compound, space group, system, theory, remark, result
trigonal F6MgZn2, "P-31m, no. 162", positive charge carriers (holes), HSE06 with spin–orbit coupling, -, Seebeck coefficient at 300 K (doping 1e+18 per cm³) 687 μV/K; Seebeck coefficient at 300 K (doping 1e+19 per cm³) 489 μV/K; Seebeck coefficient at 300 K (doping 1e+20 per cm³) 297 μV/K; Seebeck coefficient at 300 K (doping 1e+21 per cm³) 146 μV/K
Ta9VO25, I-4, holes, HSE06 with spin–orbit coupling, "The holes are so heavy that they may hop rather than move in bands, which the calculation assumes", Seebeck coefficient at 300 K (doping 1e+18 per cm³) 679 μV/K; Seebeck coefficient at 300 K (doping 1e+19 per cm³) 480 μV/K; Seebeck coefficient at 300 K (doping 1e+20 per cm³) 284 μV/K; Seebeck coefficient at 300 K (doping 1e+21 per cm³) 112 μV/K
monoclinic LaN3Y2, "C2/m, no. 12", negative charge carriers (e⁻), HSE06 with spin–orbit coupling, -, Seebeck coefficient at 300 K (doping 1e+18 per cm³) -445 μV/K; Seebeck coefficient at 300 K (doping 1e+19 per cm³) -253 μV/K; Seebeck coefficient at 300 K (doping 1e+20 per cm³) -93 μV/K; Seebeck coefficient at 300 K (doping 1e+21 per cm³) -22 μV/K
monoclinic NOP, "Cc, no. 9", positive charge carriers (holes), HSE06 with spin–orbit coupling, -, Seebeck coefficient at 300 K (doping 1e+18 per cm³) 572 μV/K; Seebeck coefficient at 300 K (doping 1e+19 per cm³) 375 μV/K; Seebeck coefficient at 300 K (doping 1e+20 per cm³) 190 μV/K; Seebeck coefficient at 300 K (doping 1e+21 per cm³) 83 μV/K
tetragonal Al2CS, "P-4m2, no. 115", negative charge carriers (e⁻), r²SCAN with spin–orbit coupling, "The undoped crystal's own electrons and holes change the coefficient by 10 μV/K or more up to 10¹⁸ per cm³ at 900 K, and the second set's often at heavier doping and lower temperature too. Those values hang on the gap, and on giving electrons and holes the same relaxation time. r2SCAN usually makes a gap too narrow. HSE06 gives these bands a gap of 1.18 eV", Seebeck coefficient at 300 K (doping 1e+18 per cm³) -329 μV/K; Seebeck coefficient at 300 K (doping 1e+19 per cm³) -148 μV/K; Seebeck coefficient at 300 K (doping 1e+20 per cm³) -40 μV/K
orthorhombic InMg2N4Sb, "Pmn2_1, no. 31", negative charge carriers (e⁻), HSE06 with spin–orbit coupling, -, Seebeck coefficient at 300 K (doping 1e+18 per cm³) -284 μV/K; Seebeck coefficient at 300 K (doping 1e+19 per cm³) -113 μV/K; Seebeck coefficient at 300 K (doping 1e+20 per cm³) -30 μV/K
monoclinic CaCuTe3Y, "P2_1/m, no. 11", negative charge carriers (e⁻), HSE06 with spin–orbit coupling, -, Seebeck coefficient at 300 K (doping 1e+18 per cm³) -454 μV/K; Seebeck coefficient at 300 K (doping 1e+19 per cm³) -256 μV/K; Seebeck coefficient at 300 K (doping 1e+20 per cm³) -73 μV/K
rhombohedral N3ScW, "R3c, no. 161", positive charge carriers (holes), HSE06 with spin–orbit coupling, -, Seebeck coefficient at 300 K (doping 1e+18 per cm³) 768 μV/K; Seebeck coefficient at 300 K (doping 1e+19 per cm³) 569 μV/K; Seebeck coefficient at 300 K (doping 1e+20 per cm³) 372 μV/K; Seebeck coefficient at 300 K (doping 1e+21 per cm³) 183 μV/K